Computed values

With r2SCAN, we obtain for Ti3NbIr2 (Cmmm, no. 65) an elastic stiffness constant C44 of 94.8 GPa, an elastic stiffness constant C55 of 91.1 GPa and an elastic stiffness constant C66 of 111 GPa. Calculations on C7H10N2O2 (P-1) with r²SCAN+SOC yield a SOC-induced valence-band spin splitting of 0.00 meV, an α (VB spin splitting) of 0.00 eV Å, a spin-orbit-induced spin splitting in the conduction band of 0.00 meV and a SOC-induced spin-splitting parameter α (conduction band) of 0.00 eV Å. With r²SCAN+rVV10, we obtain for C16H17NO3S (P-1, no. 2) an electron DOS effective mass of 10 m_0, a conduction band effective density of states N_c at 300 K of 8e+20 per cm³, an energy separation to the next conduction band of 0.00 eV, a hole effective mass m_h* of 28 m_0, an effective hole mass for density of states calculations of 12 m_0 and a valence band effective density of states N_v at 300 K of 1e+21 per cm³. Calculations on Sr2MnPt4Ga3 (P-4m2, no. 115) with r2SCAN yield a principal component of the electric field gradient at the strontium site of 1.97 ×10²¹ V/m², an EFG asymmetry parameter η at the Sr site of 0.47, an absolute value of eQV_zz/h at the strontium nucleus of 14.5 MHz, a highest NQR transition frequency for Sr of 2.38 MHz, a principal component of the electric field gradient at the manganese site of 1.67 ×10²¹ V/m² and an EFG asymmetry parameter η at the Mn site of 0.00. Calculations on Ca4ZnGa2 (R-3m, no. 166) with r2SCAN yield a Drude plasma energy ħΩ_p of 2.63 eV, a v_F,rms of 3.19 ×10⁵ m/s, a figure of merit ρ_0λ of 25.6 ×10⁻¹⁶ Ω m², a plasma frequency along the direction where it is lowest of 2.53 eV, a largest intraband plasma frequency of 2.68 eV and an electrical resistivity times electron mean free path (ρ·λ) for transport along the best axis of 24.9 ×10⁻¹⁶ Ω m². Calculations on a pair made of B on the Si site and a N monovacancy in disilicon dinitride oxide (Cmc2_1, no. 36) with HSE06 (remark: B_Si–v_N can rearrange into a lower defect; v_N can rearrange into a lower defect) yield a binding energy (n-type limit, E_F = E_c, positive if bound) of -1.40 eV. Calculations on the C self-interstitial in 4H-silicon carbide with HSE06 yield an ε(2+/+) − E_v of 0.99 eV, an E_c − ε(2+/+) of 2.15 eV, an ε(+/0) − E_v of 1.56 eV, an E_c − ε(+/0) of 1.58 eV, an ε(0/−) − E_v of 2.54 eV and an E_c − ε(0/−) of 0.60 eV. With r²SCAN+rVV10 shifted to the HSE06 gap, we obtain for KAgSiAs2 (Cmme) a long-wavelength refractive index of 2.89, an electronic part of the relative permittivity (ε_el) of 8.38, a refractive index at 589 nm of 3.01, a birefringence in the long-wavelength limit of 0.708, a Δn(589 nm) of 0.682 and a threshold energy for direct absorption of 1 per micrometer of 1.19 eV. With r2SCAN, we obtain for amorphous W71Ni22Pt7 (remark: a learned potential made the glass) a material density of 17.373 g/cm3, a mean coordination number ⟨r⟩ of 12.512, an average nearest-neighbor bond length of 2.780 Å and a per-atom formation energy of 0.263 eV/atom. With r²SCAN+rVV10, we obtain for SrMnGe (P4/nmm, no. 129) (T/K = 300) an a-axis phonon thermal conductivity κ_ph of 7.6 W m-1 K-1, a κ_lat (b axis) of 7.6 W m-1 K-1 and a c-axis phonon thermal conductivity k_ph of 4.2 W m-1 K-1. With r2SCAN, we obtain for the (010) surface of CeNiAl4 (Cmcm, no. 63) (outermost layer 1.5 Al (out of 2 Al), subsurface Al) a workfunction of 4.21 eV. Calculations on Mg2MnTaO6 (P1, no. 1) with r²SCAN+U and HSE06 yield a wavenumber of the most intense infrared band of 467 cm^-1, an integrated intensity of the strongest infrared absorption band of 1343 km/mol, a total IR intensity of 10547 km/mol and a maximum polar LO phonon wavenumber of 806 cm^-1. With r2SCAN, we obtain for YNiRh (Imma, no. 74) a Drude plasma energy ħΩ_p of 3.80 eV, a v_F,rms of 3.05 ×10⁵ m/s, a figure of merit ρ_0λ of 11.5 ×10⁻¹⁶ Ω m², a plasma frequency along the direction where it is lowest of 3.54 eV, a largest intraband plasma frequency of 3.96 eV and an electrical resistivity times electron mean free path (ρ·λ) for transport along the best axis of 10.1 ×10⁻¹⁶ Ω m². Calculations on Pu3TeBr7 (P3m1, no. 156) with r²SCAN+rVV10 shifted to the HSE06 gap yield a calculated blueshift of the absorption onset from the bandgap of 0.11 eV, a threshold energy for direct absorption of 10 per micrometer of 3.02 eV, an absorption coefficient at 589 nm from direct transitions of 0.00 per μm and a limiting efficiency of a 0.5-micrometre-thick solar cell based on the direct absorption spectrum of 7.9 %. Calculations on Zn3Al2S6 (R3, no. 146) (T/K = 300) with r2SCAN yield a 50% quantile of the κ_L-weighted phonon frequency distribution for a 100 nm grain size of 63 cm^-1 and a 90% quantile of the κ_L-weighted phonon frequency distribution for a 100 nm grain size of 137 cm^-1. Calculations on C24H26N2O2Si2 (P-1) with r²SCAN+rVV10 yield an electron effective mass m* of 6.70 m_0. Calculations on CGe3Si8 (P3m1, no. 156) with PET-OMAD-S (machine-learned potential) (remark: without LO-TO splitting) yield a highest phonon wavenumber at q = 0 (without LO–TO splitting) of 732 cm^-1. Calculations on AgCu2PS4 (Pmn2_1, no. 31) with r2SCAN yield a constant-volume temperature coefficient of the bandgap at 300 K of -0.28 meV/K, an explicit (electron-phonon) part of the zero-point shift of E_g of -96 meV and a phonon-induced band gap shift at 300 K (fixed lattice, including zero-point motion) of -138 meV. Calculations on the a-Y0.8Sr0.2O1.2N0.13/SiGe3 insulator-semiconductor interface with dielectric-dependent PBE0 (remark: a learned potential made the glass; this method failed its lab check) yield a calculated E_g,ins of 4.175 eV. Calculations on Sr on Zr's site next to a vacancy of O in monoclinic ZrO2 (P21/c) with HSE06 yield a binding energy (E_F = E_v + E_g/2, positive if bound) of 1.70 eV and a binding energy (n-type limit, E_F = E_c, positive if bound) of 0.03 eV. Calculations on ordered MgSiP0.5Sb0.5As (C2, no. 5) (-1.5% (001) biaxial strain) with LDA yield a V/N of 23.5 Å³/atom. Calculations on Ca2AuGa5 (Cmcm, no. 63) with r2SCAN yield an elastic stiffness constant C11 of 103 GPa, an elastic stiffness constant C12 of 33.5 GPa, an elastic stiffness constant C13 of 43.9 GPa, an elastic stiffness constant C22 of 103 GPa, an elastic stiffness constant C23 of 41.7 GPa and an elastic stiffness constant C33 of 125 GPa. With r²SCAN+rVV10, we obtain for a film of cubic Fe(100) on cubic HfPdSn(100) a shortest interfacial contact distance of 2.58 Å and an interface dipole barrier of -0.323 eV. With r²SCAN+rVV10 with HSE06 band edges, we obtain for Ru(0001) on orthorhombic perovskite-structured LaScO3(100) an electron barrier height of 2.43 eV. Calculations on Mn3Cu3Se8 (R-3m) (spins parallel) with HISS yield a largest local spin magnetic moment μ_spin of 3.750 μ_B. With r2SCAN, we obtain for Sr2PdSn6 (Amm2) a principal component of the electric field gradient at the palladium site of -4.83 ×10²¹ V/m², an EFG asymmetry parameter η at the Pd site of 0.27, an absolute value of eQV_zz/h at the palladium nucleus of 77.0 MHz and a highest NQR transition frequency for Pd of 22.8 MHz. With r²SCAN with HSE06 band edges, we obtain for Li on the Ca site in calcium metavanadate (C2/m, no. 12) (remark: further charges may be stable) a zero-phonon line for electron capture in charge state 0 of 3.45 eV, a relaxation energy for electron capture in charge state 0 of 0.92 eV, an average phonon energy for electron capture in charge state 0 of 71 meV, a Huang–Rhys factor S (lower bound, electron capture, q = 0) of 12.9, a classical electron capture barrier ΔE_b (initial charge 0) of 1.72 eV and a peak emission energy E_em for electron capture at charge 0 (if radiative) of 2.52 eV. With HSE06, we obtain for In on Zn's site next to interstitial H in zinc-blende ZnSe (F-43m) a binding energy ((In_Zn-H_i)•• from In_Zn• + H_i•, positive if bound) of -0.50 eV and a binding energy ((In_Zn-H_i)× from In_Zn• + H_i′, positive if bound) of 0.81 eV. With r²SCAN+rVV10 with HSE06 band edges, we obtain for O on Sb's site in wurtzite AlSb (P63mc) (in the growth that favours it most) (remark: further charges may be stable) an E_f(q = +1, E_F = E_VBM) of 2.95 eV, an E_f(q = 0, E_F = E_VBM) of 3.54 eV, an E_f(q = -1, E_F = E_VBM) of 4.11 eV, an E_f(q = -2, E_F = E_VBM) of 5.73 eV and an E_f(q = -3, E_F = E_VBM) of 7.51 eV. Calculations on GeSi8As3 (P3m1, no. 156) with HSE06 yield a V/N of 22.5 Å³/atom. Calculations on calcium aluminum pentahydride (P2_1/c, no. 14) with r2SCAN yield an elastic stiffness constant C44 of 18.7 GPa, an elastic stiffness constant C55 of 47.5 GPa, an elastic stiffness constant C66 of 18.5 GPa, an elastic stiffness constant C15 of -4.5 GPa, an elastic stiffness constant C25 of -4.4 GPa and an elastic stiffness constant C35 of -14.3 GPa. Calculations on ScNb2C2 (R-3m, no. 166) with PBEsol yield a ΔH_f of -0.59 eV/atom.